{"formula": "tetragonal Mg2YGeN", "sg": "P4/mmm", "xc": "hybrid DFT (HSE06)", "computed E_gap [eV]": 0.0}
{"formula": "monoclinic Co2P2O7", "sg": "P21/c", "xc": "hybrid DFT (HSE06)", "computed E_gap [eV]": 4.9}
{"formula": "monoclinic Ge2Bi5", "sg": "P2/m", "xc": "r2SCAN+rVV10", "computed E_gap [eV]": 0.0}
{"formula": "orthorhombic NpTlSbO6", "sg": "Imma", "xc": "DFT (r2SCAN)", "computed E_gap [eV]": 1.7}
{"formula": "cubic intermetallic TiPt4Cu", "sg": "F-43m", "xc": "DFT (r2SCAN)", "computed E_gap [eV]": 0.0}
{"formula": "cerussite (PbCO3)", "sg": "Pnma", "xc": "hybrid DFT (HSE06)", "computed E_gap [eV]": 4.6, "measured": "band gap 4.4 eV"}
{"formula": "trigonal Al2PSb", "sg": "P3m1", "xc": "hybrid DFT (HSE06)", "computed E_gap [eV]": 0.9}
{"formula": "monoclinic Al2S2Se", "sg": "Cc", "xc": "HISS+SOC", "computed E_gap [eV]": 4.5}
{"formula": "rhombohedral Al4TeSeS2", "sg": "R3m", "xc": "HSE06+D3(BJ)", "computed E_gap [eV]": 1.0}
{"formula": "hexagonal intermetallic SrMg3Pt2", "sg": "P6/mmm", "xc": "DFT (r2SCAN)", "computed E_gap [eV]": 0.0}
{"formula": "trigonal Mo12NbZr4SbO48", "sg": "P31m", "xc": "hybrid DFT (HSE06)", "computed E_gap [eV]": 2.6}
{"formula": "triclinic GaInTe2I2", "sg": "P1", "xc": "rVV10", "computed E_gap [eV]": 0.7}